Crystal	Symmetry	System	Theory	Remark	Result
BaHfN2	P4/nmm	-	GGA-PBEsol	-	lowest zone-center optical phonon frequency (negative if imaginary) 66.80 1/cm
Al2Ga2Zn4CaLi	C222, no. 21	-	r²SCAN+D3(BJ)	-	electronic density of states near the Fermi level (within about 0.4 eV) 0.340 states/eV per atom
Sr2CN2F2	P-3m1	+0.5% uniaxial strain along [1-100]	HSE	-	mean transverse normal strain -0.139 %
HfO3	Cmcm, no. 63	biaxially strained by -1% in the (010) plane	r²SCAN+D3(BJ)	-	median energy of optical excitations 10.16 eV; strain energy per atom 2.865 meV atom⁻¹; mean biaxial stress (tension positive) -3.662 GPa
FePt3Al	C2/c	-	r²SCAN	-	abs(m_spin) on Fe (SOC) 3.35 μB; abs(m_spin) on Pt (SOC) 0.20 μB; net μ_spin (SOC) 3.85 μB per formula unit
KAtBr2	R-3m, no. 166	-	r²SCAN+rVV10 shifted to the HSE06 gap	-	calculated onset energy in excess of the band gap Eg 0.67 eV; direct contribution to the absorption coefficient at 589 nm 0.00 per μm; limiting efficiency of a 0.5-micrometre-thick solar cell based on the direct absorption spectrum 3.9 %
Sr5V3O14	P63/m, no. 176	-	r²SCAN	-	total magnetic moment per atom 0.0 μB/atom
CaRuSb	P4/nmm	-	r²SCAN	-	average QTAIM atomic volume of Ca 14.8 Å3; average QTAIM atomic volume of Ru 20.5 Å3; average QTAIM atomic volume of Sb 33.5 Å3
Ge5F12	P21/c, no. 14	-	r²SCAN+rVV10	-	average Bader charge of Ge 1.80 e; average Bader charge of F -0.75 e
C32H30S2	P-1, no. 2	-	r²SCAN+rVV10 shifted to the HSE06 gap	-	calculated onset energy in excess of the band gap Eg 0.02 eV; optical absorption edge at 10 μm⁻¹ (direct transitions only) 2.84 eV; direct contribution to the absorption coefficient at 589 nm 0.00 per μm; limiting efficiency of a 0.5-micrometre-thick solar cell based on the direct absorption spectrum 4.7 %
AlZn3Ca	I4mm, no. 107	2 GPa	TASK	-	electronic density of states near the Fermi level (within about 0.2 eV) 0.348 states/eV per atom
PdTeI2	P-1	-	r²SCAN+rVV10 shifted to the HSE06 gap	-	calculated onset energy in excess of the band gap Eg 0.65 eV; optical absorption edge at 10 μm⁻¹ (direct transitions only) 1.34 eV; direct contribution to the absorption coefficient at 589 nm 55 per μm; limiting efficiency of a 0.5-micrometre-thick solar cell based on the direct absorption spectrum 10.6 %
K3CdCr2Cl9	P-3m1	-	r²SCAN+U+rVV10	-	atomic volume 25 Å^3/atom
Sn2BaO3	C2/c, no. 15	nitrogen substituting for oxygen, 4e site at (0, 0.63, 0.25), most favorable growth conditions for the defect	r²SCAN with HSE06 band edges	further charges may be stable	formation energy (EF = Eg/2) 1.77 eV
IrZnAgF6	P-31c, no. 163	-	r²SCAN	-	ω_max 527 1/cm; ⟨ωph⟩ 256 1/cm; TD derived from the average phonon frequency 492 K; maximum phonon gap 49 1/cm; zero-point vibrational energy (ZPVE) 47.7 meV atom⁻¹; cv at 298 K 0.400 kJ/(kg K)
barium closo-dodecaborate	P31c, no. 159	-	r²SCAN shifted to the HSE06 gap	-	ordinary refractive index at 589 nm 1.79; c-axis refractive index at 589 nm 1.80
Bi2Sr3BaO	I4mm, no. 107	T/K = 600	r²SCAN+rVV10	-	median vg of heat-carrying phonons along the direction of lowest κ 1.5 km/s; median phonon scattering time for heat-carrying modes in the direction of poorest heat conduction 16 ps
Ga2SrB2O7	Cmcm, no. 63	-	r²SCAN	-	K 89.5 GPa
SnAu2Cs2S4 (011)	Fddd, no. 70	top layer Cs, then S	r²SCAN+rVV10	-	mean of the two principal surface stresses (tension positive) 0.2 N/m
La2B3Cl	P-6m2, no. 187	-	r²SCAN	-	imaginary part of the interband dielectric function at 3 eV 8.9; imaginary part of the interband dielectric function at 5 eV 5.3
orthorhombic perovskite lanthanum scandium oxide	-	-	r²SCAN	-	dimensionless Fröhlich coupling strength for electrons 3.09; polaron binding energy E_pol (electron) 222 meV; conduction-band polaron mass 2.7 m₀; effective LO phonon energy ħω_LO 69 meV
Hg2P2Se6	C2/c, no. 15	sulfur substituting for selenium, 8f (0.12, 0.42, 0.12), growth conditions giving the lowest defect formation energy	r²SCAN+rVV10 with HSE06 band edges	-	formation energy (EF = Eg/2) 0.06 eV
InLaOSe2	P4/nmm, no. 129	-	r²SCAN	-	r2SCAN band gap before spin-orbit correction 1.18 eV
Bi2MoO6	Cmce	-	r²SCAN + SOC	The undoped crystal's own electrons and holes change the coefficient by 10 μV/K or more up to 10¹⁹ per cm³ at 600 K and up to 10²⁰ at 900 K, and the second set's often at heavier doping and lower temperature too. Those values, of which some even have their sign reversed, hang on the gap, and on giving electrons and holes the same relaxation time. r2SCAN usually makes a gap too narrow	ni at 300 K 9e+15 cm⁻³; ni at 600 K 2.6e+18 cm⁻³; ni at 900 K 2e+19 cm⁻³